Simulation summary

dolomite-type barium titanium borate / HSE / electronic permittivity: 3.55 / refractive index: 1.88 / birefringence: 0.194 / reflectance below the gap: 0.094 / electronic polarisability: 13.2 Å³ per formula unit
CuPt-ordered In2SbAs (space group R3m) / r²SCAN+rVV10 / bulk modulus: 51 GPa